orthorhombic Hf₂ZrCrN₄ (hafnium zirconium chromium nitride) [Pmmm] by hybrid DFT (HSE06) → unit cell volume (8 atoms) 89.34 Å³
tetragonal BaLaS₂F [P4/nmm] by r2SCAN+rVV10 → unit cell volume (Z = 2) 257.4 Å³
orthorhombic Rb₂PdO₂ (rubidium palladium oxide) [Cmc2₁] by MACE-MPA-0 (machine-learned potential) → unit cell volume 392.0 Å³, number of atoms in the cell 20
triclinic CeHf₇O₁₆ (cerium hafnium oxide) [P1] by DFT (r2SCAN) → unit cell volume (24 atoms) 285.8 Å³, volume per atom 11.91 Å³